Simulation summary

crystal & space group & system & method & remark & result \\
\hline
Ti4CN2 & I4/mmm & - & WC & - & density of states within about 0.2 eV of the Fermi energy 0.605 states/eV per atom \\
V2CO & P63/mmc & - & HISS & - & density of states within about 0.2 eV of the Fermi energy 0.286 states/eV per atom \\
Al2FeIr2MnNb2 & P-4m2, no. 115 & +1.5% biaxial strain in the (001) plane & r2SCAN & - & density of states within about 0.2 eV of the Fermi energy 0.734 states/eV per atom; spin polarisation in the vicinity of the Fermi level 13.47 %; maximum atom-resolved spin moment 3.633 μ_B; strain energy Es 0.148 meV/atom; mean in-plane normal stress in the tension-positive convention 0.482 GPa \\
NbWMoS6 & P3m1 & -1.5% uniaxial strain along [11-20] & r2SCAN & - & density of states within about 0.2 eV of the Fermi energy 0.285 states/eV per atom \\
Mg7Pb & P-6m2, no. 187 & - & OFR2 & - & density of states within about 0.2 eV of the Fermi energy 0.437 states/eV per atom \\
LaPtSiSn & Cmcm, no. 63 & - & BEEF-vdW & - & density of states within about 0.2 eV of the Fermi energy 0.374 states/eV per atom \\
Fe4Ni2PdPt & Cmmm, no. 65 & at 2.5 GPa & PBEsol & - & density of states within about 0.2 eV of the Fermi energy 0.606 states/eV per atom; spin polarisation in the vicinity of the Fermi level -44.44 %; maximum atom-resolved spin moment 2.683 μ_B; local orbital moment on the most magnetic species 0.050 μ_B \\
Au5CaZn & I-4m2, no. 119 & on the lattice of SrAu5Zn & HSE06 & doubtful & density of states within about 0.2 eV of the Fermi energy 0.313 states/eV per atom \\
HfSeTe & P3m1, no. 156 & - & vdW-DF-cx & - & density of states within about 0.2 eV of the Fermi energy 0.160 states/eV per atom; mean Fermi speed 3.155 10⁵ m/s \\
BaCu2Al & R-3m & - & HSE06 & - & density of states within about 0.2 eV of the Fermi energy 0.440 states/eV per atom; mean Fermi speed 6.694 10⁵ m/s \\
Hg3K6O & C2/m, no. 12 & at 1 GPa & HSE06 & - & density of states within about 0.2 eV of the Fermi energy 0.440 states/eV per atom \\
B4P2BiSb & P3m1 & - & r2SCAN & - & density of states within about 0.2 eV of the Fermi energy 0.080 states/eV per atom \\
cubic rhenium trioxide & - & at 3 GPa & WC & - & density of states within about 0.2 eV of the Fermi energy 0.209 states/eV per atom; mean Fermi speed 9.069 10⁵ m/s \\
InPt2Sc2 & P4/mbm, no. 127 & - & HSE06 & doubtful & density of states within about 0.2 eV of the Fermi energy 0.430 states/eV per atom \\
Fe8V & I4/mmm, no. 139 & -1.5% biaxial strain in the (001) plane & r2SCAN & doubtful & density of states within about 0.2 eV of the Fermi energy 0.437 states/eV per atom; spin polarisation in the vicinity of the Fermi level -16.77 %; maximum atom-resolved spin moment 2.470 μ_B \\
Sn5Sr & P6/mmm, no. 191 & on the lattice of SrIn5 & SOGGA11 & - & density of states within about 0.2 eV of the Fermi energy 0.506 states/eV per atom \\
Li2PtIn & F-43m & - & AM05 & - & density of states within about 0.2 eV of the Fermi energy 0.350 states/eV per atom; mean Fermi speed 8.894 10⁵ m/s \\
Ag2AlGaSr & Imm2, no. 44 & on the lattice of SrAg2GaSn & BEEF-vdW & - & density of states within about 0.2 eV of the Fermi energy 0.471 states/eV per atom \\
Ba2SrZn & - & thin (110)-oriented layer, about 8 Å thick, with Ca for the outermost Ba & optB88-vdW & - & density of states within about 0.2 eV of the Fermi energy 1.145 states/eV per atom \\
ZrTaC2 & C2/m & (010) surface, 6.4 Å film & PBEsol & - & density of states within about 0.2 eV of the Fermi energy 0.535 states/eV per atom \\
W2N (ditungsten nitride) & Pnnm, no. 58 & - & PBEsol & - & density of states within about 0.2 eV of the Fermi energy 0.540 states/eV per atom; free-carrier plasma energy averaged over all directions 5.830 eV; orientation-averaged ρλ product 8.313 10⁻¹⁶ Ω m² \\
AlAsBSb & Pmm2, no. 25 & +4.5% uniaxial strain along [001], other dimensions held & BEEF-vdW & - & density of states within about 0.2 eV of the Fermi energy 0.090 states/eV per atom; strain energy Es 18.40 meV/atom; σ_uniaxial (tensile > 0) 5.947 GPa \\
Zr4N3 & Cmmm & - & r2SCAN & - & density of states within about 0.2 eV of the Fermi energy 0.384 states/eV per atom \\
Ag4CuIn3 & P-6m2, no. 187 & on the lattice of AuAg4In3 & rVV10 & doubtful & density of states within about 0.2 eV of the Fermi energy 0.398 states/eV per atom \\
Cu2MgPdSc4 & R-3m, no. 166 & (11-20) slab, 4.7 Å film & r²SCAN+D3(BJ) & - & density of states within about 0.2 eV of the Fermi energy 0.937 states/eV per atom \\
Mg3Pb3Pd2Ru & P-62m, no. 189 & - & PBEsol & - & density of states within about 0.2 eV of the Fermi energy 0.477 states/eV per atom \\
AsMgRu & P-62m, no. 189 & - & SCAN & - & density of states within about 0.2 eV of the Fermi energy 0.375 states/eV per atom \\
alpha′-Ag3In & Pm-3m & +5.4% shear strain between [110] and [001] & HSE06 & - & density of states within about 0.2 eV of the Fermi energy 0.245 states/eV per atom; mean Fermi speed 14.05 10⁵ m/s; shear component of the stress tensor 2.603 GPa \\
Al5Rh4Ta & P4/mmm, no. 123 & - & LDA & - & density of states within about 0.2 eV of the Fermi energy 0.309 states/eV per atom \\
CoNb3 & Pm-3n, no. 223 & - & PBEsol & - & density of states within about 0.2 eV of the Fermi energy 0.864 states/eV per atom; Hill shear modulus 87.95 GPa; modulus of elasticity (Hill average) 231.2 GPa; elastic tensor component C11 394.6 GPa; elastic tensor component C12 113.8 GPa; elastic tensor component C44 63.71 GPa \\
GaNbRu3Ti & Amm2, no. 38 & -3% uniaxial strain along [001] & vdW-DF2 & - & density of states within about 0.2 eV of the Fermi energy 0.265 states/eV per atom; strain energy Es 9.312 meV/atom; σ_uniaxial (tensile > 0) -6.096 GPa \\
GeIrPt & F-43m, no. 216 & - & vdW-DF-cx & - & density of states within about 0.2 eV of the Fermi energy 0.321 states/eV per atom; mean Fermi speed 9.584 10⁵ m/s \\